Calculated properties

At the r²SCAN+rVV10 level, Cs2IrO2Cl4 in I4/mmm shows a magnetization M of 0.11 Bohr magnetons per atom. At the r2SCAN meta-GGA level, CdSc3(BO3)4 in R32 shows a magnetization M of 0.05 Bohr magnetons per atom. At the r²SCAN+rVV10 level, Tl2Cu(SeO3)2 in C2/m shows a magnetization M of 0.00 Bohr magnetons per atom. According to r2SCAN meta-GGA, YbCr2Al20 in Fd-3m has a magnetization M of 0.14 Bohr magnetons per atom. At the r2SCAN meta-GGA level, Sc4TiTaMo4C10 in P-3m1 shows a magnetization M of 0.00 Bohr magnetons per atom. At the DFT (PBEsol) level, CdCoF5 in Immm ([010]–[001] shear strain: +1.2%) (remark: doubtful: two programs disagree under PBEsol) shows a magnetization M of 0.57 Bohr magnetons per atom. According to AM05, CsUTiTe5 in Pmma has a magnetization M of 0.22 Bohr magnetons per atom. According to r²SCAN+U+rVV10, RbHgFe2Cl8 in C2/m has a magnetization M of 0.75 Bohr magnetons per atom. According to r2SCAN meta-GGA, YSc2Be3Al3Si3C9 in P6_3 has a magnetization M of 0.00 Bohr magnetons per atom. According to HSE06+D3, TlHoSe2 in R-3m (remark: 4f moments left out) has a magnetization M of 0.00 Bohr magnetons per atom. According to r2SCAN meta-GGA, TbMoN3 in I4_1 (remark: 4f moments left out) has a magnetization M of 0.00 Bohr magnetons per atom. At the HSE06 hybrid DFT level, Ca2RhO4 in I4/mmm shows a magnetization M of 0.14 Bohr magnetons per atom. At the r2SCAN meta-GGA level, Y4Fe3IrSi4 in P-4m2 shows a magnetization M of 0.04 Bohr magnetons per atom. According to DFT (PBEsol), FePdS2 in P-6m2 (lattice parameters set to VPdS2 values) has a magnetization M of 0.43 Bohr magnetons per atom. At the r²SCAN+rVV10 level, IrOsSbTeSeS in P2_1 shows a magnetization M of 0.00 Bohr magnetons per atom. According to AM05, Hf2CrN in P-3m1 has a magnetization M of 0.00 Bohr magnetons per atom. According to HSE06 hybrid DFT, alpha-CoI2 (remark: in its own antiferromagnetic order) has a magnetization M of 0.00 Bohr magnetons per atom. At the DFT-LDA level, Heusler MnIr2Al in Fm-3m shows a magnetization M of 1.00 Bohr magnetons per atom. According to r2SCAN meta-GGA, Ba2Au12Ge7 in P-3 has a magnetization M of 0.00 Bohr magnetons per atom. At the r²SCAN+rVV10 level, TlCoPaSe3 in Cmcm shows a magnetization M of 0.17 Bohr magnetons per atom. At the DFT (PBEsol) level, Sc8Ru2ZnHg in I4/mmm (remark: doubtful) shows a magnetization M of 0.10 Bohr magnetons per atom. According to r2SCAN meta-GGA, Zr2FeCo in P4/mmm has a magnetization M of 0.34 Bohr magnetons per atom. At the r2SCAN meta-GGA level, Y8RhAg2 in C2/m shows a magnetization M of 0.09 Bohr magnetons per atom. At the r2SCAN meta-GGA level, CaLa3Co in Pm-3m shows a magnetization M of 0.00 Bohr magnetons per atom.